First-principles data

- cubic GeTe [Fm-3m]: DFT-LDA unit cell volume 203.6 Å³, number of formula units Z 4, volume per atom 25.44 Å³
- GeSiTi [P2/c]: DFT (PBEsol) cell volume (Z = 4) 175.6 Å³, volume per atom 14.63 Å³
- Cu4Pd [I4/m]: DFT (PBEsol) unit-cell volume (Z = 2) 121.5 Å³
- rock-salt GeS: DFT (PBE) conventional cell volume 159.5 Å³, number of formula units Z 4
- MgTiPt2 [Fm-3m]: DFT (PBEsol) cell volume V 246.6 Å³, number of atoms in the cell 16
- (NH4)2Cd(NH3)2(C2O4)Cl2 [P-1]: r2SCAN+rVV10 cell volume V (Z = 1) 328.9 Å³
- Nb4Ru [C2/m]: r2SCAN meta-GGA unit-cell volume 170.1 Å³, number of atoms in the cell 10
- GePdPt [I-4m2]: r2SCAN meta-GGA cell volume V 99.06 Å³, number of formula units Z 2, volume per atom 16.51 Å³
- Ba3Fe2O7 [P3m1]: r2SCAN+U conventional cell volume (12 atoms) 204.5 Å³
- AuGaSn [I4mm]: DFT (PBEsol) cell volume V 120.5 Å³, number of formula units Z 2
- LiO4TiV [P4_3]: r2SCAN+U unit cell volume (28 atoms) 292.6 Å³
- NaNiO4V [P4_122]: r2SCAN meta-GGA unit cell volume 299.6 Å³, number of formula units Z 4
- F6GeKLi [P-31c]: HSEsol unit cell volume 255.2 Å³, number of formula units Z 2
- BiInTe2 [R3m]: r2SCAN meta-GGA volume of the unit cell (hexagonal axes) 426.2 Å³, number of atoms in the cell 12
- pure-silica chabazite (SiO2) [R-3m]: r2SCAN+rVV10 volume of the conventional unit cell (hexagonal axes, 108 atoms) 2368 Å³, volume per atom 21.93 Å³
- AlO3Sc [R-3]: WC unit cell volume (hexagonal axes, Z = 6) 301.5 Å³
- BeCHf [P6_3/mmc]: r2SCAN meta-GGA volume of the unit cell 60.00 Å³, number of formula units Z 2
- AlC2MoNb2 [P6_3mc]: DFT (PBEsol) cell volume V (Z = 2) 153.7 Å³
- HfO12Pb2PtSn2 [P2/c]: r2SCAN+rVV10 unit cell volume (36 atoms) 441.4 Å³, volume per atom 12.26 Å³
- Na [I4/mmm]: DFT-LDA volume of the conventional unit cell (2 atoms) 66.61 Å³
- Rb3Sr [Pm-3m]: r2SCAN meta-GGA volume of the unit cell 330.3 Å³, number of atoms in the cell 4, volume per atom 82.58 Å³
- CaYPt2 [Fm-3m]: r2SCAN meta-GGA unit cell volume 333.0 Å³, number of atoms in the cell 16
- Ag4CaSb2 [R-3m]: optB88-vdW unit cell volume (hexagonal axes, 21 atoms) 483.4 Å³, volume per atom 23.02 Å³
- TaP [P63/mmc]: r2SCAN meta-GGA volume of the unit cell 76.42 Å³, number of atoms in the cell 4
- Li2SiP2 [Fdd2]: r2SCAN meta-GGA unit cell volume 694.0 Å³, number of formula units Z 8
- Ti5Zn [P-6m2]: DFT (PBEsol) cell volume 98.33 Å³, number of atoms in the cell 6
- rock-salt SSr: r2SCAN meta-GGA unit cell volume (8 atoms) 221.3 Å³, volume per atom 27.66 Å³
- Mo3Ta [Fm-3m]: rMS-RPBEl unit cell volume 256.9 Å³, number of atoms in the cell 16, volume per atom 16.05 Å³
- Pb2SnS3 [Immm]: r2SCAN+rVV10 unit cell volume 306.6 Å³, number of atoms in the cell 12, volume per atom 25.55 Å³
- Al3PdRh2Zr3 [P-62m]: DFT (PBEsol) cell volume (Z = 1) 153.2 Å³, volume per atom 17.02 Å³
- PtW3 [Pm-3n]: PET-OMAD-S (machine-learned potential) cell volume 124.0 Å³, number of formula units Z 2
- Ge2SiTa3V3 [P-62m]: r2SCAN meta-GGA cell volume (9 atoms) 135.9 Å³, volume per atom 15.10 Å³